- ordered Hf$_{0.25}$Zr$_{0.5}$Ti$_{0.25}$N (P2/m): r²SCAN density of states at the Fermi level with spin-orbit coupling 0.35 per eV per atom, cohesive energy per atom with spin-orbit coupling (SOC) 7.02 eV atom⁻¹
- Am$_{4}$FeOS$_{6}$ (P6$_{3}$mc): r²SCAN spontaneous magnetization 0.95 T, spin polarization ratio at the Fermi level 100 %
- CoCm2(SO4)2(TeO3)2 (P-1): HSE06 largest absolute local magnetic moment on Cm (within atomic spheres) 6.46 μ_B, largest absolute integrated magnetization in any Co atomic sphere 2.63 μ_B
- Pd$_{2}$CoRb$_{2}$S$_{4}$ (C2/m): HSE06 E$_{form}$ -0.9 eV atom⁻¹
- β-iron disilicide, T/K = 600: r²SCAN lattice thermal conductivity 13 W m⁻¹ K⁻¹, phonon thermal conductivity of the isotopically pure crystal 13 W m⁻¹ K⁻¹, polycrystalline lattice thermal conductivity (100 nm grain size) 9.8 W m⁻¹ K⁻¹, thermal diffusivity of the lattice 4.0 mm²/s, constant-volume heat capacity 3.20 MJ/(m³ K), heat-capacity-weighted mean anharmonic linewidth relative to frequency (%) 0.73
- Ba2CaRuO6 (Fm-3m): r²SCAN Ru magnetic moment 1.07 μ_B, O magnetic moment 0.07 μ_B
- BABF (P$\bar{6}$2c), vacant fluorine site: r2SCAN with HSE06 band edges (remark: further charges may be stable) ZPL (h⁺ capture at q = 0) 6.05 eV, Franck–Condon shift for hole capture at charge 0 1.89 eV, average phonon energy ⟨ħω⟩ for hole trapping at a defect of charge 0 61 meV, lower limit of the Huang-Rhys parameter for hole capture at q = 0 30.9, classical activation energy for non-radiative capture of a hole by the defect with charge 0 2.29 eV, PL peak position for radiative hole capture by the 0 charge state 4.16 eV
- La3Ir2Cu2Ge4 (Immm): r²SCAN zz component of the Cu electric-field-gradient tensor in its principal axis system 6.12 ×10²¹ V/m², copper electric field gradient (EFG) asymmetry parameter 0.37, magnitude of e²qQ/h at the Cu site 32.5 MHz, highest pure quadrupole resonance frequency of copper 16.6 MHz
- BiRh$_{2}$MgO$_{6}$ (R3), substitutional nitrogen on the oxygen site (3-fold site), sublattice concentration 1/24: PBEsol+DMFT largest long-lived d-shell local moment in the paramagnetic state 0.084 μ_B, instantaneous d-shell moment (maximum over sites) 1.273 μ_B
- amorphous Co32B30Fe27Mo11: r²SCAN (remark: a learned potential made the glass) mass density 7.945 g cm⁻³, ⟨CN⟩ 11.913, average bond length 2.425 Å, ΔE$_{form}$ -0.004 eV atom⁻¹
- nickel gallate (Imma), (011) facet, terminated by a half layer of Ni$_{2}$Ga, with O beneath, from the bulk band edges: r2SCAN+U valence band maximum below the vacuum level 5.1 eV
- KCN (Pmmn): r2SCAN-L E$_{form}$ -0.4 eV atom⁻¹ [measured: KCN (Fm-3m): formation enthalpy = -113 kJ/mol (298 K)]